Calculated properties

At the r²SCAN level, Au₆Mn₂Zn in P4₂/mnm shows a magnetization of 0.69 T and a P(EF) of -3 %.

According to r²SCAN, Co₄ScSn in F4̄3m has a Drude plasma frequency of 2.57 eV, a Fermi-surface rms average of vF of 1.93 ×10⁵ m/s, a λ × ρ0 of 14.9 ×10⁻¹⁶ Ω m² and a transport spin polarisation of -97 %.

At the r²SCAN level, C₂CaRu₂ in I4/mmm shows an elastic constant C11 of 269 GPa, an elastic constant C12 of 138 GPa, an elastic constant C13 of 54.1 GPa, an elastic constant C33 of 132 GPa, an elastic constant C44 of 17.9 GPa and an elastic constant C66 of 181 GPa.

At the r²SCAN level, A15 Nb3Pt in Pm-3n shows a first-neighbor distance r(Nb–Nb) of 2.59 Å and a closest Nb–Pt contact distance of 2.89 Å.

According to r²SCAN, As₄Ca₂CuNi₃ in P4̄m2 has a bulk elastic modulus of 104 GPa.

At the r²SCAN+rVV10 level, InNaP₂Rb₂ in Ibam shows a formation energy relative to the convex hull of 0.0 meV/atom, a cohesive energy of 2.67 eV per atom and a ρ of 3.58 g/cc.

According to r²SCAN+rVV10, AsLa₄SeTe₂ in P2/m has a density of states at the Fermi level of 0.46 per eV per atom.

According to r²SCAN, Ag₃Mg in P6₃/mmc has an Ag 4d orbital occupancy per atom of 9.9 and an Ag 4d-band center vs. EF (occupied states) of -5.05 eV.

At the WC level, In4GaSb4As in I-4m2 shows a formation energy per atom of -0.09 eV per atom.

At the r²SCAN level, a neutral O interstitial in MgYPd5P2 in P4/mmm (36-atom cell, from the pure elements) shows a defect formation energy of -0.52 eV.

According to r²SCAN with HSE06 band edges, a Be_{Sn} center in chalcopyrite As₂BeSn (optimal growth conditions for forming the defect) (remark: further charges may be stable) has a formation energy with the Fermi level at midgap of 0.33 eV.

At the LDA level, Al₂BaGe₂ (100) in I4/mmm (6.4-Å-thick slab) (remark: doubtful: it includes the strain energy of another functional's geometry) shows an E_surf of 0.89 J/m2.

According to r²SCAN, Ba₃Rh₄Sn₄ in I4̄3m has a closest Rh–Sn contact distance of 2.66 Å and a closest Ba–Sn contact distance of 3.39 Å.

At the LDA level, I₂SeSr₂ in R3̄m shows a me* of 0.68 m₀.

At the r²SCAN level, AuPt₃Sc₄ in R3̄m shows an unscreened Drude plasma energy of 5.49 eV, a minimum Drude plasma frequency over polarization directions of 5.41 eV, a lowest bulk plasmon energy of 11.91 eV, a localized surface plasmon resonance quality factor −ε1/ε2 at 633 nm of 1.0, a solar absorptance αs (opaque) of 35 % and a luminous transmittance T_lum for a 10 nm thin film of 59 %.

According to r²SCAN, a dilute Rh solute in Mo₁₆RhW₁₅ in F4̄3m has a solution energy E_sol of the solute of 0.70 eV, an enthalpy of solution of the dopant at saturation of 1.10 eV, a volume change per dopant atom of -1.8 Å³ and a vacancy–solute binding energy Eb of 0.54 eV.

At the r²SCAN level, La6TaO12 in R-3 shows a total spin mag. moment incl. SO coupling of 0.98 μB per formula unit.

According to r²SCAN+rVV10, hexagonal TaB₂ (0001) covered by hexagonal Dy (0001) has a work of separation per unit area of 4.55 J/m2, a shortest nearest-neighbour distance across the interface of 2.59 Å and a work function of Dy minus that of TaB₂ of -2.91 eV.

According to r²SCAN, As₄C₅Ti₇ in R3̄m has a formation energy per atom of -0.76 eV per atom.

At the r²SCAN+rVV10 shifted to the HSE06 gap level, Pu₃Rb₄ScSe₈ in R3̄m shows a calculated energy difference ΔE (absorption onset minus band gap) of 0.00 eV, a direct optical absorption onset E_onset at 10 μm⁻¹ of 2.89 eV, an optical absorption coefficient for vertical transitions at a wavelength of 589 nm of 0.00 per μm and a theoretical maximum power conversion efficiency of a 0.5 μm thick solar cell from direct absorption of 19.4 %.

According to GGA-PBEsol, AgHg2GaS4 in I-42m (-1% biaxial strain in the (001) plane) has a V/N of 23.0 Å^3/atom.

At the EAM (force field) level, AgAu₂Pd₄ in C2/m shows a V/N of 15.6 Å^3/atom.

According to LDA, Mg3Zn3S2Te4 in P1 has a V/N of 26.5 Å^3/atom.

At the HSE level, CdCe₂N₂Se₂ in P4₂/nmc shows a calculated electronic band gap of 1.91 eV.

According to r²SCAN, AsCaFFe in P4/nmm (at a temperature of 600 K) has a cubic anharmonicity of the forces at classical thermal amplitudes as a percentage of the harmonic term of 28, a four-phonon share of heat-carrying phonon scattering in per cent of 18 and a percentage of lattice thermal conductivity from wave-like tunnelling of 6.

According to r²SCAN, carbon substitution for arsenic at the TiN(001)/In₀.₅Ga₀.₅As(001) interface (2D concentration of 1.44×10¹⁴ atoms per cm²) (remark: the Fermi level reaches a band edge; an idealized interface; this method failed its lab check on Si and Ge) has a ΔSBH for electrons (doped − undoped) of 0.64 eV.

At the r²SCAN with HSE06 band edges level, a Va_{Se} center in O₂ScSeY in P2₁/m (remark: further charges may be stable) shows an unpaired-spin count for q = +2 of 0.00, an unpaired-spin count for q = +1 of 1 and an unpaired-spin count for q = 0 of 0.00.

At the r²SCAN level, S₄Y₂Zn in Pnma shows a root-mean-square displacement of Y along one axis at 0 K of 0.042 Å, a root-mean-square displacement of Zn along one axis at 0 K of 0.049 Å and a root-mean-square displacement of S along one axis at 0 K of 0.052 Å.

At the GGA-PBEsol level, As₂Te₅ in Fdd2 (remark: doubtful: the gap is so narrow that the bands may be inverted) shows a mh* (harmonic average over directions) of 0.319 m₀.

At the GGA-PBEsol level, HMo₄N₃ in P6₃/mmc shows a V/N of 9.5 Å^3/atom.

At the HSE level, Pb3CdI8 in R-3m shows a calculated minimum vertical gap between the valence and conduction bands of 2.92 eV.

According to HSE, SrHgF4 in P4/nmm (2 + 2 superlattice) has a calculated electronic band gap of 3.84 eV.